First-principles data

HfV2N (P4/nmm, tetragonal)
functional: HSE12s+SOC
DOS near E_F (about ±0.2 eV): 0.610 states/eV per atom

InHgBi2P2 (Pm)
functional: LDA
DOS near E_F (about ±0.2 eV): 0.396 states/eV per atom

VIr2 (I41/amd), (001) surface, 11.5 Å film
functional: v2-sregTM
DOS near E_F (about ±0.2 eV): 0.929 states/eV per atom
spin polarization around the Fermi energy: 12.64 %
max. atomic spin moment m_s: 0.444 Bohr magnetons

ordered Ti1.5Hf0.5Cu (P4/mmm, tetragonal)
functional: HSE06
DOS near E_F (about ±0.2 eV): 0.532 states/eV per atom
spin polarization around the Fermi energy: 2.20 %
max. atomic spin moment m_s: 1.106 Bohr magnetons

Sn3Sb2As (I4/mmm, tetragonal), (001)-oriented surface, 17.9-Å-thick slab
functional: r2SCAN+SOC
remark: doubtful
DOS near E_F (about ±0.2 eV): 0.448 states/eV per atom

Co2AgSb4 (R-3m)
functional: r2SCAN
DOS near E_F (about ±0.2 eV): 0.407 states/eV per atom
Voigt–Reuss–Hill shear modulus: 32.05 GPa
VRH-averaged elastic modulus E: 86.49 GPa
c11: 146.7 GPa
c12: 83.38 GPa
c13: 69.03 GPa

FeTaCSe2 (P3m1, trigonal)
functional: sX-LDA
DOS near E_F (about ±0.2 eV): 0.197 states/eV per atom

Sn3Ge2C (I-4m2), +1% uniaxial strain along [001]
functional: revTPSS
DOS near E_F (about ±0.2 eV): 0.157 states/eV per atom

ZnP2 (P63/mmc, hexagonal)
functional: BEEF-vdW
remark: doubtful
DOS near E_F (about ±0.2 eV): 0.380 states/eV per atom

YNiGeSi (Cmcm, orthorhombic)
functional: r2SCAN+rVV10
DOS near E_F (about ±0.2 eV): 0.339 states/eV per atom

LaNiO3 (Imma, orthorhombic), [010], [001] shear strain component = +0.75%
functional: r2SCAN
DOS near E_F (about ±0.2 eV): 0.288 states/eV per atom
strain energy: 0.181 meV per atom
shearing stress: 0.695 GPa

LuPtSi (I41md)
functional: r2SCAN
DOS near E_F (about ±0.2 eV): 0.482 states/eV per atom

InBi (Fm-3m)
functional: PBEsol
DOS near E_F (about ±0.2 eV): 0.636 states/eV per atom
average Fermi velocity: 11.00 10⁵ m/s

SnSeTe (C2/m), -0.5% biaxial strain in the (100) plane
functional: LDA
remark: doubtful: the average over energy may be far from the value at the Fermi level itself, and can even change the other way
DOS near E_F (about ±0.2 eV): 0.408 states/eV per atom

Rh7Ag (Fm-3m, cubic)
functional: LAK
DOS near E_F (about ±0.2 eV): 1.382 states/eV per atom

Cu2SnTe3 (Imm2, orthorhombic), under biaxial strain of +3% in the (010) plane
functional: HLE17
DOS near E_F (about ±0.2 eV): 0.141 states/eV per atom